DFT results

Crystal & Space group & Functional & Result \\
\hline
tetragonal Zr$_{2}$InGa$_{2}$ & P4/mbm, No. 127 & r2SCAN meta-GGA & unit cell volume 193.5 Å³; number of atoms in the cell 10 \\
tetragonal ordered Au$_{3}$In$_{0.5}$Al$_{0.5}$ & P4/mmm, No. 123 & HSE12s & unit cell volume (8 atoms) 141.5 Å³; volume per atom 17.68 Å³ \\
tetragonal BaCuTe$_{2}$ & I$\bar{4}$m2, No. 119 & SevenNet-l3i5 (machine-learned potential) & unit cell volume (Z = 2) 245.5 Å³ \\
triclinic Sc$_{23}$TaSe$_{24}$S$_{24}$ & P1, No. 1 & r2SCAN meta-GGA & unit cell volume 1525 Å³; number of atoms in the cell 72 \\